Simulation summary

At the MACE-MPA-0+D3(BJ) (machine-learned potential) level, SrCaBi4O8 (space group Cm) shows a unit cell volume of 497.3 Å³, a number of formula units Z of 2 and a volume per atom of 17.76 Å³.
According to r²SCAN+U, BCrF5 (space group #15) has a unit cell volume of 383.9 Å³ and a number of atoms in the cell of 28.
At the PET-OMAD-S (machine-learned potential) level, MoAl12 intermetallic (space group #204) shows a unit cell volume of 427.3 Å³ and a number of formula units Z of 2.
According to r2SCAN, the strontium dysprosium copper oxide Sr2DyCu3O6 (space group #123) has a unit cell volume of 164.2 Å³ and a number of formula units Z of 1.
At the MACE-MPA-0 (machine-learned potential) level, MoP2Sb2W (space group #8) shows a unit cell volume of 213.7 Å³ and a number of formula units Z of 2.
At the PET-OMat-S (machine-learned potential) level, Cs4RbKSb2 (space group P-62m) shows a unit cell volume of 1296 Å³ and a number of formula units Z of 3.
According to r²SCAN+D3(BJ), BO4Ta (space group #141) has a unit cell volume (24 atoms) of 211.1 Å³.
At the PET-OMat-S (machine-learned potential) level, the nickel indium antimonide Ni2InSb (space group #31) shows a unit cell volume (8 atoms) of 135.5 Å³ and a volume per atom of 16.94 Å³.